Computed values

At the GGA-PBEsol level, orthorhombic Co1 Mn1 Ni1 Pt1 in Imma, no. 74 shows a unit cell volume (Z = 4) of 192.4 Å³.

According to BEEF-vdW, tetragonal Nb1 Ti2 in I4/mmm, no. 139 has a unit cell volume of 104.6 Å³ and a number of atoms in the cell of 6.